Task: estimate the r2SCAN+rVV10 result for K4Ba2SnP4 [Cc].
Answer: average electron effective mass 0.33 mₑ

Q: What does r2SCAN+U give for vanadium dioxide (VO2) [Cc]?
A: The average electron effective mass is 2.00 mₑ.

Task: estimate the GGA-PBEsol result for Ag2Bi2CsRb3 [Pm].
Answer: average electron effective mass 0.17 mₑ

Q: What does r2SCAN+rVV10 give for Cs2GeB4S9 [C2]?
A: The average electron effective mass is 1.20 mₑ.

Q: What does mBJ give for Ga7AlN8 [Cm] (at 4 GPa)?
A: The average electron effective mass is 0.26 mₑ.

Q: What does r²SCAN give for HLuOSe [P21/m]?
A: The average electron effective mass is 1.00 mₑ.

Q: What does GGA-PBEsol give for Ca4PbSe4Te [I4/m]?
A: The average electron effective mass is 0.43 mₑ.

Task: estimate the r2SCAN+rVV10 result for CaIn2Se4 [Cmcm].
Answer: average electron effective mass 0.27 mₑ